Formula & Symmetry & Case & Functional & Result \\
\hline
titanium iron cobalt silicide (TiFeCoSi) & F-43m & - & PBEsol+DMFT & largest lasting moment of a d shell in the paramagnet 0.485 μB; largest instantaneous moment of a d shell 1.678 μB; mass enhancement of the quasiparticles 1.728 \\
scandium vanadium indium nitride (Sc$_{2}$VInN) & P4/mmm & - & PBEsol+DMFT & largest lasting moment of a d shell in the paramagnet 1.427 μB; largest instantaneous moment of a d shell 2.268 μB \\
trirutile NiTa$_{2}$O$_{6}$ (0 0 1) & - & film 18.0 angstroms in thickness & PBEsol+DMFT & largest lasting moment of a d shell in the paramagnet 1.936 μB; largest instantaneous moment of a d shell 1.959 μB \\
strontium iron tin oxide (Sr$_{3}$Fe$_{2}$SnO$_{9}$) & P-3 & neutral Fe vacancy defect (VFe), cell size N$_{atoms}$ = 45 & PBEsol+DMFT & largest lasting moment of a d shell in the paramagnet 3.262 μB; largest instantaneous moment of a d shell 3.483 μB \\
Gd2Fe2O3Se2 & I4/mmm & - & PBEsol+DMFT & largest lasting moment of a d shell in the paramagnet 3.735 μB; largest instantaneous moment of a d shell 3.774 μB \\
Sc-Ru-Fe-Co compound Sc$_{6}$Ru$_{4}$FeCo & P4/mmm & - & PBEsol+DMFT & largest lasting moment of a d shell in the paramagnet 1.127 μB; largest instantaneous moment of a d shell 1.950 μB; mass enhancement of the quasiparticles 1.696 \\
Ti-Nb-Al compound TiNbAl$_{6}$ & Cmme & - & PBEsol+DMFT & largest lasting moment of a d shell in the paramagnet 0.157 μB; largest instantaneous moment of a d shell 1.720 μB; mass enhancement of the quasiparticles 1.123 \\
potassium lanthanum titanium oxide (KLaTi$_{2}$O$_{6}$) & C2/m & uniaxially strained by +2% along [010], zero transverse strain & PBEsol+DMFT & largest lasting moment of a d shell in the paramagnet 0.000 μB; largest instantaneous moment of a d shell 1.200 μB \\